Computed values

ZnAg₂F₈ (P2₁/c), T/K = 300 | r2SCAN | lattice thermal conductivity κ_L in the a direction 2.3 W/m·K | κ_ph ∥ b 1.0 W/m·K | lattice thermal conductivity along the c axis 1.9 W/m·K
Al₂Ca₄Si₂O₁₁ (C2), T/K = 300 | r2SCAN | lattice thermal conductivity κ_L in the a direction 3.8 W/m·K | κ_ph ∥ b 3.2 W/m·K | lattice thermal conductivity along the c axis 3.6 W/m·K
Ca₅SrS₆ (C2/m), T/K = 600 | r2SCAN | phonon thermal conductivity (κ_ph) 4.6 W/m·K | isotopically pure lattice thermal conductivity 4.6 W/m·K | lattice thermal conductivity including grain-boundary scattering (100 nm grains) 3.3 W/m·K | lattice thermal diffusivity 2.7 mm²/s | C_V 1.70 MJ/(m³ K) | heat-capacity-weighted relative anharmonic linewidth (% of phonon frequency) 2.2
Ba6TeSe3S2 (C2/m), at 300 K | r2SCAN+rVV10 | lattice thermal conductivity κ_L in the a direction 3.0 W/m·K | κ_ph ∥ b 3.4 W/m·K | lattice thermal conductivity along the c axis 3.1 W/m·K
PbFCl-type CaHCl (P4/nmm), at 300 K | r2SCAN | phonon thermal conductivity (κ_ph) 5.4 W/m·K | isotopically pure lattice thermal conductivity 5.6 W/m·K | lattice thermal conductivity including grain-boundary scattering (100 nm grains) 4.6 W/m·K | lattice thermal diffusivity 3.1 mm²/s | C_V 1.75 MJ/(m³ K) | heat-capacity-weighted relative anharmonic linewidth (% of phonon frequency) 2.0
ZrRhCa₂O₆ (P2₁/c), T/K = 600 | r2SCAN | lattice thermal conductivity κ_L in the a direction 3.1 W/m·K | κ_ph ∥ b 3.1 W/m·K | lattice thermal conductivity along the c axis 3.2 W/m·K
Al5O6(BO3) (Cmc21), at 600 K | r2SCAN | lattice thermal conductivity κ_L in the a direction 6.1 W/m·K | κ_ph ∥ b 3.7 W/m·K | lattice thermal conductivity along the c axis 4.8 W/m·K
scheelite-type YVO4 (I41/a), at 600 K | r2SCAN | lattice thermal conductivity κ_L in the a direction 4.1 W/m·K | κ_ph ∥ b 4.1 W/m·K | lattice thermal conductivity along the c axis 3.4 W/m·K
TbBi2O4Cl (P4/mmm), at 300 K | r2SCAN | phonon thermal conductivity (κ_ph) 6.8 W/m·K | isotopically pure lattice thermal conductivity 6.8 W/m·K | lattice thermal conductivity including grain-boundary scattering (100 nm grains) 5.0 W/m·K | lattice thermal diffusivity 3.2 mm²/s | C_V 2.10 MJ/(m³ K) | heat-capacity-weighted relative anharmonic linewidth (% of phonon frequency) 2.7
WCuBa₂O₆ (I4/mmm), T/K = 600 | r2SCAN | phonon thermal conductivity (κ_ph) 2.6 W/m·K | isotopically pure lattice thermal conductivity 2.6 W/m·K | lattice thermal conductivity including grain-boundary scattering (100 nm grains) 2.3 W/m·K | lattice thermal diffusivity 0.91 mm²/s | C_V 2.89 MJ/(m³ K) | heat-capacity-weighted relative anharmonic linewidth (% of phonon frequency) 4.9
InGa2As3 (Cc), at 300 K | r2SCAN+rVV10 | phonon thermal conductivity (κ_ph) 17 W/m·K | isotopically pure lattice thermal conductivity 17 W/m·K | lattice thermal conductivity including grain-boundary scattering (100 nm grains) 6.4 W/m·K | lattice thermal diffusivity 11 mm²/s | C_V 1.60 MJ/(m³ K) | heat-capacity-weighted relative anharmonic linewidth (% of phonon frequency) 0.71
Ca5SnS6 (C2/m), at 600 K | r2SCAN | lattice thermal conductivity κ_L in the a direction 2.4 W/m·K | κ_ph ∥ b 2.4 W/m·K | lattice thermal conductivity along the c axis 2.4 W/m·K